crystal  space group  theory  result
CaPbZr₂O₆  Pmc2₁, No. 26  r2SCAN  volume of the conventional unit cell (20 atoms) 272.0 Å³
Ca₃In₂P₄  Pnnm, No. 58  r2SCAN  unit cell volume 431.1 Å³; number of formula units Z 2; volume per atom 23.95 Å³
LiC₅  Cmmm, No. 65  r2SCAN  cell volume 201.4 Å³; number of formula units Z 4
β-Sn₃N₄  -  PBEsol  conventional cell volume (14 atoms) 232.1 Å³
ordered Hg₀.₂Zn₀.₈Te  Imm2, No. 44  Stillinger-Weber (force field)  volume of the unit cell 587.4 Å³; number of atoms in the cell 20
Eu2Bi2S5  P-3m1  r2SCAN+D3  unit cell volume (9 atoms) 232.1 Å³; volume per atom 25.79 Å³
NbWMo3  I4mm  PBEsol  cell volume V (10 atoms) 158.0 Å³
MgSc₂Se₂S₂  C2, No. 5  PBEsol  unit cell volume 375.1 Å³; number of atoms in the cell 14
ordered Na₀.₅Li₀.₅Ta₀.₅Nb₀.₅O₃  R3, No. 146  SevenNet-l3i5 (machine-learned potential)  unit cell volume (hexagonal axes, 30 atoms) 355.7 Å³
ordered In₀.₇₅Al₀.₂₅N  C2/m, No. 12  GFN1-xTB (tight binding)  cell volume V 213.9 Å³; number of atoms in the cell 16
Bi₂MgO₆  Pnma, No. 62  r2SCAN  conventional cell volume (Z = 4) 493.9 Å³
CaPb₄Se₄S  I4/m, No. 87  r2SCAN  cell volume 567.1 Å³; number of atoms in the cell 20
MgHgO₂  P3m1, No. 156  LDA  volume of the conventional unit cell 56.32 Å³; number of formula units Z 1
Li3BaCd2P3  R3m  r2SCAN  cell volume (hexagonal axes, Z = 3) 556.7 Å³
SrMgPt  Pnma, No. 62  r2SCAN  unit cell volume 288.2 Å³; number of atoms in the cell 12
Pd₂SiGe₂  R3m, No. 160  r2SCAN  unit cell volume (hexagonal axes) 620.3 Å³; number of atoms in the cell 30
Y₄SnN₂S  P6̄m2, No. 187  r2SCAN+SOC  volume of the unit cell (8 atoms) 154.8 Å³
Ba2SrCdTe4  Cmmm  PET-OMat-S (machine-learned potential)  unit cell volume (Z = 2) 644.0 Å³; volume per atom 40.25 Å³
clinopyroxene MgGeO3  C2/c  PET-MAD-S 1.6 (machine-learned potential)  conventional cell volume (Z = 8) 434.3 Å³
BeHg₂Se₂Te  Imm2, No. 44  r2SCAN  unit cell volume (12 atoms) 320.1 Å³
ordered Sn₀.₄Ge₀.₂Si₀.₄  R3̄m, No. 166  TM  unit cell volume (hexagonal axes) 766.1 Å³; number of atoms in the cell 30
Y₂Nb₄Al₃N₃  C2/c, No. 15  r2SCAN  volume of the unit cell (48 atoms) 749.3 Å³
Cd3HgZn2Te3Se3  Cm  r2SCAN+SOC  unit cell volume (Z = 2) 713.8 Å³
Ba₃Y₂O₆  I4/mmm, No. 139  HSE06  cell volume 408.5 Å³; number of formula units Z 2
LiCu₂AgZrSe₄  P4̄2m, No. 111  PET-MAD-S 1.6 (machine-learned potential)  cell volume (9 atoms) 209.5 Å³
WAl₁₂  Im3̄, No. 204  r2SCAN  cell volume V 428.5 Å³; number of formula units Z 2; volume per atom 16.48 Å³
TiNbAu₈  P4/m, No. 83  PBEsol  volume of the conventional unit cell (10 atoms) 167.4 Å³; volume per atom 16.74 Å³
ordered CoPtNi₂Si₁.₅Ge₀.₅  I4mm, No. 107  r2SCAN  unit cell volume 290.5 Å³; number of atoms in the cell 24
Sn6S2PoTe3  C2/m  PBEsol  volume of the conventional unit cell 691.8 Å³; number of atoms in the cell 24
InN  -  PBE  unit-cell volume (Z = 2) 65.18 Å³; volume per atom 16.29 Å³
2H-SnS₂  P3̄m1, No. 164  LDA  unit-cell volume 65.06 Å³; number of atoms in the cell 3
Pt₄Au  C2/m, No. 12  r2SCAN  volume of the unit cell 157.0 Å³; number of formula units Z 2; volume per atom 15.70 Å³